Calculated properties

According to r²SCAN, BiPbZr6 (#210) has a volume of the conventional unit cell of 1471 Å³ and a number of atoms in the cell of 64.
At the PET-OMat-S (machine-learned potential) level, MoZr6 (#148) shows a volume of the conventional unit cell (hexagonal axes) of 460.6 Å³ and a number of formula units Z of 3.
According to r²SCAN, TlMgLi (#194) has a volume of the conventional unit cell (Z = 2) of 123.3 Å³.
According to PET-OMat-S+D3(BJ) (machine-learned potential), wurtzstannite copper zinc tin sulfide has a volume of the conventional unit cell (Z = 2) of 312.4 Å³.
According to r²SCAN, CaAu2AlSi (I-4m2) has a volume of the conventional unit cell of 196.6 Å³ and a number of atoms in the cell of 10.
At the SCAN+rVV10 level, AuTl5O2Se (#123) shows a volume of the conventional unit cell of 253.8 Å³, a number of formula units Z of 1 and a volume per atom of 28.20 Å³.
According to r²SCAN+rVV10, Ca(BC4N4)2·3H2O (#2) has a volume of the conventional unit cell of 754.9 Å³, a number of atoms in the cell of 56 and a volume per atom of 13.48 Å³.
According to r²SCAN, Y5Ru4Zn (P4/mmm) has a volume of the conventional unit cell (Z = 1) of 202.0 Å³ and a volume per atom of 20.20 Å³.
According to r²SCAN-L, SnRu2Zr (#225) has a volume of the conventional unit cell (16 atoms) of 269.9 Å³.
According to r²SCAN+rVV10, Sn2GeAs4 (P3m1) has a volume of the conventional unit cell of 183.0 Å³ and a number of formula units Z of 1.
According to PBE+D3(BJ), TaNBr (#164) has a volume of the conventional unit cell (12 atoms) of 208.1 Å³.
According to vdW-DF3-opt1, Hg2GeTe4 (#82) has a volume of the conventional unit cell of 452.4 Å³ and a number of formula units Z of 2.
At the GGA-PBE level, antifluorite disodium sulfide shows a volume of the conventional unit cell (12 atoms) of 282.1 Å³.
At the GGA-PBEsol level, CoCuSn2 (I-4m2) shows a volume of the conventional unit cell (Z = 2) of 131.5 Å³.
At the GGA-PBEsol level, GeSi3 (#42) shows a volume of the conventional unit cell of 349.1 Å³ and a number of formula units Z of 4.
At the r²SCAN level, PtV2 (#63) shows a volume of the conventional unit cell of 168.8 Å³ and a number of atoms in the cell of 12.